Computed values

Q: What does r²SCAN give for fluorite-type SnO$_{2}$ [Fm$\bar{3}$m]?
A: The E − E(Fd$\bar{3}$m) is 7.86 meV per atom.